Computed values

Crystal	Space group	Method	Remark	Result
GaAl3PSb3	Pm, No. 6	mBJ	doubtful	hole conductivity effective mass (directional harmonic mean) 0.352 mₑ
Cs2SrMnI6	Fm-3m	LDA	-	hole conductivity effective mass (directional harmonic mean) 0.683 mₑ; highest spin moment of any atom 4.292 μB